Calculated properties

Task: estimate the r2SCAN result for YWC2 (space group Pnma, orthorhombic).
Answer: 4d-projected electron count per Y site in the occupied bands 2.0, 5d-projected electron count per W site in the occupied bands 4.6, 2p-projected electron count per C site in the occupied bands 3.3 and C 2p-band center vs. E_F (occupied states) -3.64 eV

Task: estimate the r2SCAN result for Hg2CdF6 (space group P42/mnm).
Answer: 5d-projected electron count per Hg site in the occupied bands 9.9, Hg 5d-band center vs. VBM (occupied states) -3.85 eV, 4d-projected electron count per Cd site in the occupied bands 9.9, Cd 4d-band center vs. VBM (occupied states) -5.49 eV, 2p-projected electron count per F site in the occupied bands 5.7 and F 2p-band center vs. VBM (occupied states) -2.64 eV

Q: What does r2SCAN give for clathrate-II RbNa2Ge17?
A: The 4p-projected electron count per Rb site in the occupied bands is 6.0, the Rb 4p-band center vs. E_F (occupied states) is -13.27 eV, the 4s-projected electron count per Ge site in the occupied bands is 1.4, the Ge 4s-band center vs. E_F (occupied states) is -9.54 eV, the 4p-projected electron count per Ge site in the occupied bands is 2.7 and the Ge 4p-band center vs. E_F (occupied states) is -4.30 eV.

Q: What does r2SCAN+rVV10 give for AgPb2PaS5 (space group Cmc2_1, orthorhombic)?
A: The 4d-projected electron count per Ag site in the occupied bands is 9.8, the Ag 4d-band center vs. VBM (occupied states) is -3.32 eV, the 6s-projected electron count per Pb site in the occupied bands is 1.9, the Pb 6s-band center vs. VBM (occupied states) is -6.94 eV, the 6p-projected electron count per Pb site in the occupied bands is 1.5 and the 6d-projected electron count per Pa site in the occupied bands is 2.8.

Task: estimate the r2SCAN result for La2NiRh (space group Amm2, orthorhombic).
Answer: 4d-projected electron count per Rh site in the occupied bands 8.4 and Rh 4d-band center vs. E_F (occupied states) -2.43 eV

Task: estimate the r2SCAN result for CaPtAl4 (space group Pmma).
Answer: 5d-projected electron count per Pt site in the occupied bands 9.0, Pt 5d-band center vs. E_F (occupied states) -5.42 eV, 3p-projected electron count per Al site in the occupied bands 2.3 and Al 3p-band center vs. E_F (occupied states) -4.06 eV

Task: estimate the r2SCAN+U+rVV10 result for VSbF2 (space group C2/m, monoclinic).
Answer: 2p-projected electron count per F site in the occupied bands 5.6 and F 2p-band center vs. E_F (occupied states) -7.31 eV

Q: What does r2SCAN+rVV10 give for Ag3TaTe2Se2 (space group Cmm2)?
A: The 4d-projected electron count per Ag site in the occupied bands is 9.8, the Ag 4d-band center vs. VBM (occupied states) is -4.29 eV, the 5d-projected electron count per Ta site in the occupied bands is 3.9, the Ta 5d-band center vs. VBM (occupied states) is -2.95 eV, the 5s-projected electron count per Te site in the occupied bands is 1.8 and the Te 5s-band center vs. VBM (occupied states) is -11.26 eV.

Q: What does r2SCAN+U give for Sr7CaMnTi7O24 (space group R3m, rhombohedral)?
A: The 3d-projected electron count per Mn site in the occupied bands is 4.8, the Mn 3d-band center vs. VBM (occupied states) is -4.16 eV, the 3d-projected electron count per Ti site in the occupied bands is 1.9, the Ti 3d-band center vs. VBM (occupied states) is -3.44 eV, the 2p-projected electron count per O site in the occupied bands is 5.1 and the O 2p-band center vs. VBM (occupied states) is -2.35 eV.

Q: What does r2SCAN+U give for FeGeSbO6 (space group P4_2nm, tetragonal)?
A: The 5s-projected electron count per Sb site in the occupied bands is 0.7, the Sb 5s-band center vs. VBM (occupied states) is -8.61 eV, the 5p-projected electron count per Sb site in the occupied bands is 1.1, the Sb 5p-band center vs. VBM (occupied states) is -5.16 eV, the 2p-projected electron count per O site in the occupied bands is 5.1 and the O 2p-band center vs. VBM (occupied states) is -3.00 eV.

Task: estimate the r2SCAN result for Cs3TiF8 (space group Cmcm, orthorhombic).
Answer: 5p-projected electron count per Cs site in the occupied bands 5.9, Cs 5p-band center vs. VBM (occupied states) -4.62 eV, 3d-projected electron count per Ti site in the occupied bands 1.7, Ti 3d-band center vs. VBM (occupied states) -2.74 eV, 2p-projected electron count per F site in the occupied bands 5.6 and F 2p-band center vs. VBM (occupied states) -1.51 eV

Q: What does r2SCAN give for Ru3CuGa4 (space group Pmmm, orthorhombic)?
A: The 4d-projected electron count per Ru site in the occupied bands is 7.5, the Ru 4d-band center vs. E_F (occupied states) is -2.43 eV, the 3d-projected electron count per Cu site in the occupied bands is 9.7, the Cu 3d-band center vs. E_F (occupied states) is -3.78 eV, the 4s-projected electron count per Ga site in the occupied bands is 1.0 and the Ga 4s-band center vs. E_F (occupied states) is -7.71 eV.

Q: What does r2SCAN give for MgGaF6 (space group Fm-3m)?
A: The 4s-projected electron count per Ga site in the occupied bands is 0.3, the Ga 4s-band center vs. E_F (occupied states) is -5.11 eV, the 4p-projected electron count per Ga site in the occupied bands is 0.5, the Ga 4p-band center vs. E_F (occupied states) is -2.87 eV, the 2p-projected electron count per F site in the occupied bands is 5.6 and the F 2p-band center vs. E_F (occupied states) is -1.47 eV.

Task: estimate the r2SCAN result for La2Ni3IrSi4 (space group P-4m2).
Answer: 5d-projected electron count per Ir site in the occupied bands 8.0, Ir 5d-band center vs. E_F (occupied states) -3.49 eV, 3p-projected electron count per Si site in the occupied bands 2.9 and Si 3p-band center vs. E_F (occupied states) -3.54 eV

Task: estimate the r2SCAN+rVV10 result for RbLuGeS3 (space group P21/m).
Answer: 4p-projected electron count per Rb site in the occupied bands 6.0, Rb 4p-band center vs. VBM (occupied states) -11.13 eV, 5d-projected electron count per Lu site in the occupied bands 1.9, 4f-projected electron count per Lu site in the occupied bands 14, Lu 4f-band center vs. VBM (occupied states) -4.25 eV and 4s-projected electron count per Ge site in the occupied bands 1.6

Task: estimate the r2SCAN+rVV10 result for C5H12GaN (space group P2_1/c, monoclinic).
Answer: 2p-projected electron count per N site in the occupied bands 3.8, N 2p-band center vs. VBM (occupied states) -3.77 eV, 1s-projected electron count per H site in the occupied bands 0.8, H 1s-band center vs. VBM (occupied states) -4.24 eV, 4s-projected electron count per Ga site in the occupied bands 0.9 and Ga 4s-band center vs. VBM (occupied states) -5.47 eV